Sr4Ir2Zn3 (space group C2/m, No. 12) / DFT (r2SCAN) / states at the Fermi level per eV per atom of its element (Sr 4d) 0.56 / states at the Fermi level per eV per atom of its element (Ir 5d) 0.39 / states at the Fermi level per eV per atom of its element (Zn 3d) 0.011
Ca4RhAg (space group P4/mmm) / DFT (r2SCAN) / states at the Fermi level per eV per atom of its element (Ca 3d) 0.27 / states at the Fermi level per eV per atom of its element (Rh 4d) 0.14 / states at the Fermi level per eV per atom of its element (Ag 4d) 0.010
Hf4ZrIn (space group C2/m) / DFT (r2SCAN) / states at the Fermi level per eV per atom of its element (Hf 5d) 1.01 / states at the Fermi level per eV per atom of its element (Zr 4d) 1.33 / states at the Fermi level per eV per atom of its element (In 5s) 0.037 / states at the Fermi level per eV per atom of its element (In 5p) 0.24
Er5Pt3 (space group P6_3/mcm, No. 193) / DFT (r2SCAN) / states at the Fermi level per eV per atom of its element (Er 5d) 0.94 / states at the Fermi level per eV per atom of its element (Pt 5d) 0.14
Pt5Cu7 (space group P2) / DFT (r2SCAN) / states at the Fermi level per eV per atom of its element (Pt 5d) 0.52 / states at the Fermi level per eV per atom of its element (Cu 3d) 0.13
TiFe3Rh4 (space group P4/mmm, No. 123) / DFT (r2SCAN) / states at the Fermi level per eV per atom of its element (Ti 3d) 0.84 / states at the Fermi level per eV per atom of its element (Fe 3d) 1.50 / states at the Fermi level per eV per atom of its element (Rh 4d) 0.44
Mg4Ni (space group I4/m, No. 87) / DFT (r2SCAN) / states at the Fermi level per eV per atom of its element (Ni 3d) 0.45
K5Pb24 (space group I-43m, No. 217) / DFT (r2SCAN) / states at the Fermi level per eV per atom of its element (Pb 6s) 0.029 / states at the Fermi level per eV per atom of its element (Pb 6p) 0.22
Tl3Ba2NpTe6 (space group C2/m, No. 12) / r²SCAN+rVV10 / states at the Fermi level per eV per atom of its element (Te 5p) 0.60
SrAgGa3 (space group Cmcm, No. 63) / DFT (r2SCAN) / states at the Fermi level per eV per atom of its element (Sr 4d) 0.32 / states at the Fermi level per eV per atom of its element (Ag 4d) 0.069 / states at the Fermi level per eV per atom of its element (Ga 4s) 0.065 / states at the Fermi level per eV per atom of its element (Ga 4p) 0.31
SrRhN (space group P4_2/mmc, No. 131) / DFT (r2SCAN) / states at the Fermi level per eV per atom of its element (Sr 4d) 0.17 / states at the Fermi level per eV per atom of its element (Rh 4d) 0.56 / states at the Fermi level per eV per atom of its element (N 2p) 0.27
LaFeAl9 (space group P6_3/mmc, No. 194) / DFT (r2SCAN) / states at the Fermi level per eV per atom of its element (La 5d) 0.52 / states at the Fermi level per eV per atom of its element (La 4f) 0.15 / states at the Fermi level per eV per atom of its element (Fe 3d) 0.68 / states at the Fermi level per eV per atom of its element (Al 3p) 0.27
SrCaCuGa (space group Amm2, No. 38) / DFT (r2SCAN) / states at the Fermi level per eV per atom of its element (Sr 4d) 0.79 / states at the Fermi level per eV per atom of its element (Ca 3d) 0.50 / states at the Fermi level per eV per atom of its element (Cu 3d) 0.12 / states at the Fermi level per eV per atom of its element (Ga 4s) 0.019 / states at the Fermi level per eV per atom of its element (Ga 4p) 0.94
V2Cr4C3P3 (space group C2/c) / DFT (r2SCAN) / states at the Fermi level per eV per atom of its element (V 3d) 0.89 / states at the Fermi level per eV per atom of its element (Cr 3d) 0.81 / states at the Fermi level per eV per atom of its element (C 2p) 0.096 / states at the Fermi level per eV per atom of its element (P 3p) 0.15
Ca6Ir2Ag (space group Immm) / DFT (r2SCAN) / states at the Fermi level per eV per atom of its element (Ca 3d) 0.36 / states at the Fermi level per eV per atom of its element (Ir 5d) 0.39 / states at the Fermi level per eV per atom of its element (Ag 4d) 0.028
Zr13S24 (space group P-1, No. 2) / DFT (r2SCAN) / states at the Fermi level per eV per atom of its element (Zr 4d) 0.73 / states at the Fermi level per eV per atom of its element (S 3p) 0.093
Sr2Pd7 (space group R-3m, No. 166) / DFT (r2SCAN) / states at the Fermi level per eV per atom of its element (Sr 4d) 0.15 / states at the Fermi level per eV per atom of its element (Pd 4d) 0.87
La4GaGe3 (space group Pmm2, No. 25) / DFT (r2SCAN) / states at the Fermi level per eV per atom of its element (La 5d) 0.60 / states at the Fermi level per eV per atom of its element (La 4f) 0.066 / states at the Fermi level per eV per atom of its element (Ga 4s) 0.014 / states at the Fermi level per eV per atom of its element (Ga 4p) 0.17 / states at the Fermi level per eV per atom of its element (Ge 4s) 0.025 / states at the Fermi level per eV per atom of its element (Ge 4p) 0.18
Sc2Fe3Rh (space group P6_3/mmc, No. 194) / DFT (r2SCAN) / states at the Fermi level per eV per atom of its element (Sc 3d) 0.38 / states at the Fermi level per eV per atom of its element (Fe 3d) 0.50 / states at the Fermi level per eV per atom of its element (Rh 4d) 0.34
Y3RhPt2GaSn2 (space group Amm2, No. 38) / DFT (r2SCAN) / states at the Fermi level per eV per atom of its element (Sn 5p) 0.39
HfVRh4Zn2 (space group P4/mmm, No. 123) / DFT (r2SCAN) / states at the Fermi level per eV per atom of its element (Hf 5d) 0.22 / states at the Fermi level per eV per atom of its element (V 3d) 1.28 / states at the Fermi level per eV per atom of its element (Rh 4d) 0.37 / states at the Fermi level per eV per atom of its element (Zn 3d) 0.005
B2 RhAl (space group Pm-3m) / DFT (r2SCAN) / states at the Fermi level per eV per atom of its element (Rh 4d) 0.27 / states at the Fermi level per eV per atom of its element (Al 3p) 0.13
Ce2NiGa10 (space group I4/mmm, No. 139) / DFT (r2SCAN) / states at the Fermi level per eV per atom of its element (Ce 5d) 0.20 / states at the Fermi level per eV per atom of its element (Ce 4f) 0.35 / states at the Fermi level per eV per atom of its element (Ni 3d) 0.23 / states at the Fermi level per eV per atom of its element (Ga 4s) 0.042 / states at the Fermi level per eV per atom of its element (Ga 4p) 0.12
LaPtCuSn2 (space group I-4m2, No. 119) / DFT (r2SCAN) / states at the Fermi level per eV per atom of its element (La 5d) 0.62 / states at the Fermi level per eV per atom of its element (La 4f) 0.094 / states at the Fermi level per eV per atom of its element (Pt 5d) 0.24 / states at the Fermi level per eV per atom of its element (Cu 3d) 0.11 / states at the Fermi level per eV per atom of its element (Sn 5s) 0.045 / states at the Fermi level per eV per atom of its element (Sn 5p) 0.29
YPt2Zn4 (space group P4_2/mnm, No. 136) / DFT (r2SCAN) / states at the Fermi level per eV per atom of its element (Y 4d) 0.71 / states at the Fermi level per eV per atom of its element (Pt 5d) 0.16 / states at the Fermi level per eV per atom of its element (Zn 3d) 0.008
Zr3Zn5 (space group Cmmm, No. 65) / DFT (r2SCAN) / states at the Fermi level per eV per atom of its element (Zr 4d) 0.78 / states at the Fermi level per eV per atom of its element (Zn 3d) 0.011
BaCaAu4 (space group P6/mmm, No. 191) / DFT (r2SCAN) / states at the Fermi level per eV per atom of its element (Ba 5d) 0.37 / states at the Fermi level per eV per atom of its element (Ca 3d) 0.20 / states at the Fermi level per eV per atom of its element (Au 5d) 0.037
Zr3GeN (space group Cmcm) / DFT (r2SCAN) / states at the Fermi level per eV per atom of its element (Zr 4d) 0.62 / states at the Fermi level per eV per atom of its element (Ge 4s) 0.010 / states at the Fermi level per eV per atom of its element (Ge 4p) 0.13 / states at the Fermi level per eV per atom of its element (N 2p) 0.053
HoPdAs (space group Pnma, No. 62) / DFT (r2SCAN) / states at the Fermi level per eV per atom of its element (Ho 5d) 0.030 / states at the Fermi level per eV per atom of its element (Pd 4d) 0.006 / states at the Fermi level per eV per atom of its element (As 4s) 0.00 / states at the Fermi level per eV per atom of its element (As 4p) 0.005
Zr4InC2Se (space group P-6m2) / DFT (r2SCAN) / states at the Fermi level per eV per atom of its element (Zr 4d) 0.30 / states at the Fermi level per eV per atom of its element (In 5s) 0.025 / states at the Fermi level per eV per atom of its element (In 5p) 0.11 / states at the Fermi level per eV per atom of its element (C 2p) 0.022 / states at the Fermi level per eV per atom of its element (Se 4p) 0.022
ScNiRuSn (space group F-43m, No. 216) / DFT (r2SCAN) / states at the Fermi level per eV per atom of its element (Sc 3d) 0.31 / states at the Fermi level per eV per atom of its element (Ni 3d) 0.30 / states at the Fermi level per eV per atom of its element (Ru 4d) 0.50 / states at the Fermi level per eV per atom of its element (Sn 5s) 0.023 / states at the Fermi level per eV per atom of its element (Sn 5p) 0.26
Rb6ScS4 (space group P63mc) / r²SCAN+rVV10 / states at the Fermi level per eV per atom of its element (Sc 3d) 0.11 / states at the Fermi level per eV per atom of its element (S 3p) 0.011